Hg4S3Se (No. 31) | r2SCAN | volume of the unit cell 430.4 Å³ | number of formula units Z 2
Y5SbBi4 (No. 87) | MACE-MPA-0 (machine-learned potential) | volume of the unit cell (Z = 2) 632.1 Å³ | volume per atom 31.60 Å³
pyrite-type NiS2 | vdW-DF2 | volume of the unit cell (12 atoms) 205.9 Å³
Ni2AgPt4 (No. 44) | EAM (force field) | volume of the unit cell 194.5 Å³ | number of formula units Z 2
BaNCSCl (No. 11) | PBEsol | volume of the unit cell (Z = 2) 226.5 Å³
In2Al2AsSb3 (No. 156) | PBEsol+SOC | volume of the unit cell 241.2 Å³ | number of atoms in the cell 8
Ba2Zn3S5 (Cmmm) | OFR2 | volume of the unit cell 490.0 Å³ | number of atoms in the cell 20
rutile RuO2 | LDA | volume of the unit cell (Z = 2) 60.51 Å³